- KNaLaNbO5 (P4/nmm), K vacancy: r²SCAN with HSE06 band edges (remark: further charges may be stable) zero-phonon energy for electron capture at a centre of charge 0 3.82 eV, lattice relaxation energy for electron capture by the 0 charge state 1.67 eV, average phonon energy ⟨ħω⟩ for electron trapping at a defect of charge 0 49 meV, Huang–Rhys factor (lower bound) for electron capture in the 0 charge state 34.3, classical energy barrier to non-radiative electron capture by the defect in charge state 0 0.69 eV, E$_{em}$ (radiative e⁻ capture, initial charge 0) 2.14 eV
- Y$_2$Pd$_3$AgGa$_4$ (P-4m2): r2SCAN theoretical bandgap 0.0 eV
- Sr$_8$ZnSn$_2$ (C2/m): r2SCAN DOS(E$_F$) (with SOC) 0.37 per eV per atom
- Sc$_4$S$_3$ (Cmmm): r2SCAN resistivity × MFP, worst axis 30.3 ×10⁻¹⁶ Ω m²
- ZnCr2GeO6 (R3): PBEsol+DMFT largest persistent d-electron local moment in the paramagnet 2.940 Bohr magnetons, highest instantaneous on-site magnetic moment of the d electrons 3.070 Bohr magnetons
- ZnBe$_3$Se$_4$ (P6$_3$mc): HSE06 theoretical bandgap 3.7 eV
- Ti$_2$TlC MAX phase: HSE06 with spin–orbit coupling Seebeck coefficient S$_a$ of the undoped material at 600 K 19 μV/K, Seebeck coefficient S$_a$ of the undoped material at 900 K 26 μV/K, intrinsic Seebeck coefficient along the c axis at 300 K 0 μV/K, intrinsic Seebeck coefficient along the c axis at 600 K -1 μV/K, intrinsic Seebeck coefficient along the c axis at 900 K -7 μV/K
- CsGa$_6$ (Pm-3m): LAK (remark: doubtful: it includes the strain energy of another functional's geometry) heat of formation -0.1 eV/atom